DFT results

Q: What does r²SCAN give for Al₂Co (Fd3̄m) (remark: metallic, and in good metals electrons carry most of the heat)?
A: The ratio of bulk to shear moduli (K/G) is 1.73, the longitudinal sound velocity is 7.29 km/s, the transverse sound velocity is 4.17 km/s, the mean sound velocity vm is 4.63 km/s, the Debye temperature (ΘD) is 585 K and the minimum lattice thermal conductivity κ_min is 1.6 W/(m·K).

Q: What does HSE give for GaAuTe₂ (I4̄2d) (ε_[110] = +1.2%, uniaxial)?
A: The calculated Eg is 0.27 eV.

Task: estimate the HSE result for the Cᵢ-Si_C associate in carbon (Fd3̄m) (remark: shallow levels aren't counted).
Answer: most positive stable net charge 1 e and most negative stable charge state -2 e

Task: estimate the HSE result for Zn₂BeNiS₄ (I4̄2m).
Answer: calculated Eg 0.00 eV

Q: What does r²SCAN give for Ti₅Si₃B (P6₃/mcm)?
A: The DOS(EF) is 0.70 per eV per atom.

Q: What does r²SCAN give for IrRhHfSc (F4̄3m)?
A: The shear elastic modulus is 28.4 GPa, the Young's modulus is 81.1 GPa, the Poisson coefficient is 0.43, the calculated density is 12.7 g cm⁻³, the bulk modulus (K) is 185 GPa and the A^U is 14.

Task: estimate the MACE-MPA-0 (machine-learned potential) result for Ca₆Se₃O₂ (C2/m).
Answer: volume 23.3 A^3/atom

Task: estimate the r²SCAN result for Au₈Ag₄Ca (I4/mmm).
Answer: Vzz at the Ca nucleus 0.39 ×10²¹ V/m², EFG asymmetry (Ca) 0.00, magnitude of the Ca quadrupole coupling constant 0.384 MHz, highest-frequency Ca NQR line 0.082 MHz, Vzz at the Ag nucleus 6.42 ×10²¹ V/m² and EFG asymmetry (Ag) 0.75

Q: What does MACE-MPA-0 (machine-learned potential) give for GaInAg₂O₄ (P312)?
A: The bulk modulus B is 114 GPa.

Q: What does r²SCAN give for HfCu4Zn4 (I4/mmm)?
A: The Hf 5d PDOS at EF (states/eV/Hf atom) is 0.98, the Cu 3d PDOS at EF (states/eV/Cu atom) is 0.11 and the Zn 3d PDOS at EF (states/eV/Zn atom) is 0.009.

Q: What does r²SCAN give for aluminum arsenide (biaxially strained by -1.5% in the (001) plane)?
A: The minimum optical phonon frequency ω_min at the Γ point (imaginary modes negative) is 364.3 cm⁻¹, the mean κ_lat (T = 300 K) is 103.0 W/(m·K), the lattice thermal conductivity κ⊥ (normal to c) at 300 K is 101.2 W/(m·K), the phonon thermal conductivity along the c-axis at 300 K is 106.5 W/(m·K) and the average κL at 300 K (isotopically pure) is 103.0 W/(m·K).
In experiments on unstrained AlAs (F-43m), the thermal conductivity is 84 W/(m K) (bulk, approximate value). In experiments on unstrained AlAs (zincblende, F-43m), the thermal conductivity is 91 W/(m K) (298 K) and the thermal conductivity is 0.8 W/(cm K).

Q: What does r²SCAN with HSE06 band edges give for the point defect Na_Cd in CdNaAs (Pnma) (in the growth environment that most promotes this defect)?
A: The defect formation energy with EF halfway between the VBM and CBM is 0.12 eV.

Task: estimate the r²SCAN result for the point defect Cl_Br in NaBrF₂ (P6₃/mmc) (on 1 of 8 sublattice sites).
Answer: lattice parameter a 3.729 Å, c-axis lattice parameter 11.75 Å, mean distance between the dopant and its 2 nearest neighbours 1.888 Å and volumetric strain based on volume per atom -0.937 %

Q: What does r²SCAN+rVV10 with HSE06 band edges give for N on S's site in Ga2TeS4 (I4/m) (remark: further charges may be stable)?
A: The zero-phonon line (ZPL) for electron capture at q = 0 is 1.92 eV, the relaxation energy for electron capture in charge state 0 is 0.42 eV, the avg. phonon energy (e⁻ capture at q = 0) is 41 meV, the lower bound on the HR factor for electron capture at charge 0 is 10.2, the classical electron capture barrier ΔEb (initial charge 0) is 1.35 eV and the PL peak position for radiative electron capture by the 0 charge state is 1.50 eV.

Q: What does Boltzmann equation in PET-MAD, on a structure that the potential relaxed and DFT didn't give for ZnMg₂As₂ (I4₁/acd) (temperature: 300)?
A: The proportion of lattice thermal conductivity due to interband phonon tunnelling at 300 K (Boltzmann transport, machine-learned interatomic potential) is 34.82 %, the τ_4ph⁻¹/τ_tot⁻¹ for heat-carrying phonons at T = 300 K (machine-learned potential, Boltzmann equation) is 10.6 %, the cutoff MFP giving half of the total lattice thermal conductivity at 300 K by the BTE with a machine-learned force field is 34.9 nm, the phonon thermal conductivity along a at 300 K from the BTE with MLIP force constants is 1.11 W/(m·K), the lattice contribution to the thermal conductivity along b at 300 K (Boltzmann transport, ML interatomic potential) is 1.11 W/(m·K) and the lattice thermal conductivity along the c axis at 300 K (BTE, MLIP) is 0.71 W/(m·K).

Task: estimate the r²SCAN result for Sm3DyHo4 (Pmn21).
Answer: shortest Ho–Ho distance 3.55 Å, shortest Dy–Ho bond length 3.56 Å and shortest Sm–Ho bond length 3.57 Å